crystal & symmetry & theory & result \\
\hline
In$_5$AuSe$_8$ & P$\bar{4}$2m & r²SCANh & conventional cell volume 401.1 Å³; number of atoms in the cell 14; volume per atom 28.65 Å³ \\
Na$_2$KAs & R3m & r²SCAN & conventional cell volume (hexagonal axes, Z = 3) 384.6 Å³; volume per atom 32.05 Å³ \\